DFT (r2SCAN) gives TiPt7 (I4/mmm) a conventional cell volume of 242.9 Å³ and a number of atoms in the cell of 16. GFN1-xTB (tight binding) predicts that CuBr3 (R-3m) has a conventional cell volume (hexagonal axes) of 314.7 Å³, a number of atoms in the cell of 12 and a volume per atom of 26.23 Å³. PBE+D3(BJ) predicts that AuBiS2 (P3m1, no. 156) has a conventional cell volume of 105.0 Å³ and a number of atoms in the cell of 4. DFT (r2SCAN) gives BaSrSn (F-43m, no. 216) a volume of the unit cell of 558.0 Å³ and a number of formula units Z of 4. DFT (PBEsol) gives NbCoIrSi2 (I-4m2, no. 119) a conventional cell volume of 137.1 Å³, a number of formula units Z of 2 and a volume per atom of 13.71 Å³. DFT (r2SCAN) predicts that La7As8 (R-3, no. 148) has a volume of the conventional unit cell (hexagonal axes, Z = 3) of 1351 Å³ and a volume per atom of 30.02 Å³. DFT (PBEsol) predicts that MgHg4Se2Te3 (R3m, no. 160) has a unit cell volume (hexagonal axes) of 958.5 Å³ and a number of formula units Z of 3. r2SCAN+rVV10 gives KLiS (P4/nmm, no. 129) a unit cell volume (6 atoms) of 126.9 Å³ and a volume per atom of 21.15 Å³. DFT (r2SCAN) gives V2GaC MAX phase a unit-cell volume (8 atoms) of 94.16 Å³. DFT (r2SCAN) gives ThCr2Si2-type LaCo2P2 a unit-cell volume (10 atoms) of 159.5 Å³. DFT (r2SCAN) gives BaPbLaF7 (Imm2, no. 44) a unit-cell volume (Z = 2) of 320.0 Å³. DFT (LDA) gives Si6O (P-31m, no. 162) a unit-cell volume (Z = 1) of 93.66 Å³. DFT (r2SCAN) predicts that Ba5(BO3)3Br (C2221, no. 20) has a cell volume of 1262 Å³ and a number of atoms in the cell of 72. HSE06+D3(BJ) gives Ag2CS3 (P21/m) a volume of the conventional unit cell (12 atoms) of 234.3 Å³. r2SCANh predicts that Pb2TiSnO6 (P4mm, no. 99) has a unit cell volume (10 atoms) of 131.4 Å³. DFT (LDA) predicts that NaSi2N3 (Cmc21, no. 36) has a unit cell volume (24 atoms) of 248.3 Å³ and a volume per atom of 10.35 Å³. SevenNet-l3i5+D3(BJ) (machine-learned potential) gives In3Ga4SbAs6 (Cm, no. 8) a volume of the unit cell (28 atoms) of 728.2 Å³. DFT (r2SCAN) predicts that Ba2GaO3 (P21/c) has a cell volume V of 928.8 Å³ and a number of formula units Z of 8. r2SCAN-L predicts that LiAlSn2O6 (R3, no. 146) has a volume of the unit cell (hexagonal axes, 30 atoms) of 319.3 Å³. DFT (LDA) gives FeSi-type ruthenium monosilicide (P213, no. 198) a unit cell volume (8 atoms) of 102.1 Å³. DFT (r2SCAN) predicts that CsTlIrF6 (P312, no. 149) has a volume of the conventional unit cell (Z = 1) of 206.5 Å³. r2SCAN+rVV10 predicts that Ba2HfTe2Se2 (I4/mmm, no. 139) has a volume of the unit cell of 466.1 Å³ and a number of formula units Z of 2. SevenNet-l3i5 (machine-learned potential) predicts that InGaZnO4 (indium gallium zinc oxide) (R3m, no. 160) has a unit-cell volume (hexagonal axes) of 255.4 Å³ and a number of formula units Z of 3. r2SCAN+rVV10 gives GaSnO2Cl (P21/m) a volume of the conventional unit cell of 199.5 Å³, a number of atoms in the cell of 10 and a volume per atom of 19.95 Å³.